DFT-PBEsol predicts that the Ni-Cd compound Ni3Cd (space group No. 139) (using the Ni3Ga cell parameters) has a longitudinal wave velocity of the polycrystalline aggregate of 6.099 km s⁻¹, a vt (polycrystal) of 2.648 km s⁻¹ and a Debye temperature ΘD from the average sound velocity of 400.6 K.

DFT-r2SCAN gives the Fe-Pt-Zn compound FePt4Zn (space group No. 123) a longitudinal wave velocity of the polycrystalline aggregate of 4.329 km s⁻¹, a vt (polycrystal) of 2.069 km s⁻¹ and a Debye temperature ΘD from the average sound velocity of 284.4 K.

DFT-PBEsol predicts that the Pt-Co compound Pt3Co2 (space group No. 65) has a longitudinal wave velocity of the polycrystalline aggregate of 4.696 km s⁻¹, a vt (polycrystal) of 2.316 km s⁻¹ and a Debye temperature ΘD from the average sound velocity of 325.5 K.

DFT-PBEsol gives Mn2AlSi (space group I4/mmm) a longitudinal wave velocity of the polycrystalline aggregate of 7.131 km s⁻¹, a vt (polycrystal) of 3.906 km s⁻¹ and a Debye temperature ΘD from the average sound velocity of 568.6 K.

DFT-PBEsol gives the Ba-Y-Li-Ag compound Ba2Y2LiAg3 (space group No. 107) a longitudinal wave velocity of the polycrystalline aggregate of 3.159 km s⁻¹, a vt (polycrystal) of 1.694 km s⁻¹ and a Debye temperature ΘD from the average sound velocity of 186.5 K.

MACE-MPA-0 (machine-learned potential) gives the Mg-Rh-Pd-Zn compound MgRhPdZn (space group No. 216) a longitudinal wave velocity of the polycrystalline aggregate of 4.834 km s⁻¹, a vt (polycrystal) of 2.539 km s⁻¹ and a Debye temperature ΘD from the average sound velocity of 344.6 K.

DFT-PBEsol predicts that Ta3NbRu12 (space group Im-3m) has a longitudinal wave velocity of the polycrystalline aggregate of 6.096 km s⁻¹, a vt (polycrystal) of 3.307 km s⁻¹ and a Debye temperature ΘD from the average sound velocity of 452.5 K.

DFT-r2SCAN predicts that Hf3ZrC (space group Pm-3m) has a longitudinal wave velocity of the polycrystalline aggregate of 4.471 km s⁻¹, a vt (polycrystal) of 2.317 km s⁻¹ and a Debye temperature ΘD from the average sound velocity of 289.5 K.

DFT-PBEsol predicts that Ba2WInO6 (barium tungsten indium oxide) (space group No. 225) has a longitudinal wave velocity of the polycrystalline aggregate of 5.721 km s⁻¹, a vt (polycrystal) of 3.078 km s⁻¹ and a Debye temperature ΘD from the average sound velocity of 424.9 K.

PET-OMat-S (machine-learned potential) predicts that Co3PtN (space group Pm-3m) has a longitudinal wave velocity of the polycrystalline aggregate of 5.505 km s⁻¹, a vt (polycrystal) of 2.985 km s⁻¹ and a Debye temperature ΘD from the average sound velocity of 446.1 K.

DFT-PBEsol gives YV4Cu3O12 (space group Im-3) (remark: doubtful) a longitudinal wave velocity of the polycrystalline aggregate of 8.252 km s⁻¹, a vt (polycrystal) of 4.474 km s⁻¹ and a Debye temperature ΘD from the average sound velocity of 702.1 K.

DFT-PBEsol gives the Ti-Nb-Zn compound Ti3Nb2Zn (space group No. 65) a longitudinal wave velocity of the polycrystalline aggregate of 5.221 km s⁻¹, a vt (polycrystal) of 2.378 km s⁻¹ and a Debye temperature ΘD from the average sound velocity of 315.6 K.

DFT-PBEsol predicts that Y2Fe2BC (space group Imma) has a longitudinal wave velocity of the polycrystalline aggregate of 5.338 km s⁻¹, a vt (polycrystal) of 3.215 km s⁻¹ and a Debye temperature ΘD from the average sound velocity of 429.5 K.

DFT-PBEsol gives Sr2CuIn3 (space group Cm) a longitudinal wave velocity of the polycrystalline aggregate of 3.509 km s⁻¹, a vt (polycrystal) of 1.950 km s⁻¹ and a Debye temperature ΘD from the average sound velocity of 216.9 K.

PET-MAD-S 1.6 (machine-learned potential) predicts that MgSnF6 (magnesium tin fluoride) (space group No. 225) has a longitudinal wave velocity of the polycrystalline aggregate of 6.212 km s⁻¹, a vt (polycrystal) of 3.401 km s⁻¹ and a Debye temperature ΘD from the average sound velocity of 454.8 K.

DFT-PBEsol gives the La-Au-In compound LaAu4In (space group No. 216) a longitudinal wave velocity of the polycrystalline aggregate of 3.277 km s⁻¹, a vt (polycrystal) of 1.337 km s⁻¹ and a Debye temperature ΘD from the average sound velocity of 164.5 K.